formula, space group, theory, result
BiCuSr, No. 194, r²SCAN+rVV10, interband ε2 (3 eV) 9.1; interband ε2 (5 eV) 6.1
CuZrHf, No. 63, r2SCAN meta-GGA, interband ε2 (0.5 eV) 64; interband ε2 (0.75 eV) 46; interband ε2 (1 eV) 39; interband ε2 (1.25 eV) 31; interband ε2 (1.5 eV) 30; interband ε2 (2 eV) 20
Au6MgCa, No. 123, r2SCAN meta-GGA, interband ε2 (3 eV) 6.0; interband ε2 (5 eV) 4.6
Pt4Mg3B3, No. 220, r2SCAN meta-GGA, interband ε2 (0.5 eV) 30; interband ε2 (0.75 eV) 26; interband ε2 (1 eV) 18; interband ε2 (1.25 eV) 13; interband ε2 (1.5 eV) 17; interband ε2 (2 eV) 30